Formula	Space group	Functional	Remark	Result
MnCoNiF6	P42nm	DFT (r2SCAN)	-	total magnetic moment 0.01 μB per formula unit
RbNaHfTe3	C2/c	r2SCAN+rVV10	-	magnetic moment per formula unit 0.00 μB
CuRuBr6	C2/m	HSE06+D3(BJ)	other calculations of this phase find no net moment	total magnetic moment 3.00 μB per formula unit
B2ClZr2	P63/mmc	DFT (r2SCAN)	-	total spin moment 0.00 μB per formula unit
Ac3ThBi4	Pm-3m	DFT (r2SCAN)	-	total magnetic moment per formula unit 0.00 μB
Cl9Hg2MnRb3	P-3m1	r2SCAN+U+rVV10	-	magnetic moment 0.00 μB/formula unit
SnMn2SeS2	C2/m	HISS	not the ground state	magnetic moment per formula unit 6.97 μB
Ba2Mn2O8Sr	R-3m	optB88-vdW	another spin order may be lower	total spin moment 4.00 μB/formula unit